Formula, Space group, System, Theory, Remark, Result
SrZr4(PO4)6, R-3, Zr on Sr's site, DD-RSH-CAM, -, double donor level (2+/+) above Ev 4.61 eV; double donor level (2+/+) below Ec 4.43 eV; donor level (+/0) above Ev 5.87 eV; donor level (+/0) below Ec 3.17 eV; acceptor level (0/-) above Ev 7.87 eV; acceptor level (0/-) below Ec 1.17 eV
rhombohedral F6Rb4Ru, R-3c, -, DFT (r2SCAN), -, electronic contribution to the dielectric constant 2.31; lowest optical phonon frequency ω_opt(Γ) 40 cm⁻¹; maximum zone-center phonon frequency with LO-TO splitting 419 cm⁻¹
tetragonal ordered Ta0.5Nb0.5Ru2Rh, P4/mmm, -, HSE12s, -, calculated band-gap energy 0.00 eV
tetragonal Al4Co5Ge, P4/mmm, -, DFT (PBEsol), -, unit cell dimension a 2.833 Å; cell parameter along the c axis 14.15 Å; ρ 6.947 g/cm^3; mean nearest-neighbour distance 2.440 Å
triclinic Mg2O6ScW, P1, -, r2SCAN+U and HSE06, signs depend on the cell's orientation, piezoelectric stress coefficient e31 -0.15 C m⁻²; piezoelectric stress coefficient e32 -0.34 C m⁻²; piezoelectric stress coefficient e33 -0.04 C m⁻²; piezoelectric stress coefficient e34 0.13 C m⁻²; piezoelectric stress coefficient e35 0.29 C m⁻²; piezoelectric stress coefficient e36 -0.27 C m⁻²
amorphous Fe60Al19B14Si7, -, -, DFT (r2SCAN), a learned potential made the glass, mass density 6.13 g/cm^3
monoclinic Br10RbRe3, C2/m, -, r2SCAN+rVV10, -, "B/G 2.54; longitudinal speed of sound 2.07 km/s; shear-wave speed cs 1.05 km/s; Debye sound velocity vD 1.18 km/s; TD 114 K; κL,min 0.25 W m⁻¹ K⁻¹"
orthorhombic Ag14CuMg, Amm2, -, DFT (r2SCAN), -, Cu–Ag nearest-neighbor distance 2.83 Å; NN Ag–Ag separation 2.85 Å; Mg–Ag nearest-neighbor distance 2.85 Å